Simulation summary

Formula & Space group & Functional & Result \\
\hline
Tl2HgSiSe4 & I-42m & r2SCANh & electronic permittivity 7.85; lowest optical vibration at Γ 20 cm⁻¹; highest vibration at Γ, with the longitudinal shift 425 cm⁻¹ \\
Sr2Ta2O7 & Cmcm & HSE06 & electronic permittivity 3.90; refractive index 1.97; birefringence 0.071; reflectance below the gap 0.107; electronic polarisability 18.1 Å³ per formula unit \\
nickel molybdate & Cmcm & r2SCAN+U and HSE06 & electronic permittivity 3.88; ionic permittivity 3.03; refractive index 1.97; birefringence 0.099; reflectance below the gap 0.107; electronic polarisability 8.89 Å³ per formula unit \\
InAsS4 & I-4 & HSEsol & electronic permittivity 5.11; lowest optical vibration at Γ 75 cm⁻¹; highest vibration at Γ, with the longitudinal shift 451 cm⁻¹ \\